Computed values

Ti4InSnC2 (space group P-6m2, hexagonal); DFT-r2SCAN; E_hull: 0.0 meV/atom; atomization energy per atom: 5.75 eV per atom; DOS at EF: 0.38 per eV per atom; γ_bare: 7.20 mJ/(mol K²); ρ: 6.24 g/cc; formation energy E_f calculated with spin–orbit coupling (SOC): -0.800 eV per atom
PtBi2; DFT-r2SCAN; volume change on formation from the elements: -11.4 %; formation energy: -80.1 kJ/mol; signed distance to the convex hull of competing phases (negative if stable): -26.4 kJ/mol
AgB2O4 (space group I-42d); DFT-r2SCAN; S_vib at 50 K: 4.9 J/(mol K); S_vib at 100 K: 18.9 J/(mol K); S_vib at 200 K: 51.1 J/(mol K); S_vib at 298 K: 83.3 J/(mol K); S_vib at 600 K: 168.7 J/(mol K); S_vib at 1000 K: 247.1 J/(mol K)
Rh2Ga2Ge (space group P-3m1, trigonal), (10-10) slab, 3.6 Å film; PBEsol+DMFT; Sommerfeld parameter γ: 9.305 mJ/(mol K²)
NbNiSi (space group Pnma, orthorhombic); PBEsol+DMFT at 600 K with a fixed double counting; relative DMFT spectral weight of the magnetic ions at the poorer gap edge (taken as 0 for no gap or a gap set by a wide band): 0.00 %; electronic heat capacity coefficient by DMFT: 5.28 mJ/(mol K²)
Y2PdPt4Al3 (space group P-4m2, tetragonal); DFT-r2SCAN; E_hull: 96 meV/atom; atomization energy per atom: 5.70 eV per atom; DOS at EF: 0.37 per eV per atom; γ_bare: 8.6 mJ/(mol K²); ρ: 10.42 g/cc; formation energy E_f calculated with spin–orbit coupling (SOC): -1.098 eV per atom
Mo5B3 (space group I4/mcm, tetragonal); DFT-r2SCAN; E_hull: 24 meV/atom; atomization energy per atom: 6.21 eV per atom; DOS at EF: 0.48 per eV per atom; γ_bare: 8.96 mJ/(mol K²); ρ: 9.05 g/cc
HfAl2 (space group I41/amd, tetragonal); DFT-r2SCAN; E_hull: 37 meV/atom; atomization energy per atom: 4.99 eV per atom; DOS at EF: 0.24 per eV per atom; γ_bare: 1.71 mJ/(mol K²); ρ: 7.38 g/cc; formation energy E_f calculated with spin–orbit coupling (SOC): -0.475 eV per atom; vs experiment: HfAl2 (P63/mmc): density 7.532 g/cm³ (X-ray)
Mo2CoB2 (space group Immm, orthorhombic); DFT-r2SCAN; Cp(300 K): 99.5 J/(mol K); specific heat capacity at room temperature: 0.365 kJ/(kg K); electronic heat capacity: 2.0 J/(mol K)
TiV2Se6 (space group C2/m); PBEsol+DMFT; Sommerfeld parameter γ: 41.337 mJ/(mol K²)
HfPtAu (space group P4/nmm); r2SCAN, harmonic, at constant volume; r²SCAN-calculated harmonic lattice heat capacity Cv at 298 K: 73.2 J/(mol K)
SnGeGaOx glass (Sn:Ge:Ga = 71:15:14); r2SCAN+rVV10 (remark: a learned potential made the glass); S_vib(300 K): 2.33 k_B per atom; ZPE: 70.8 meV/atom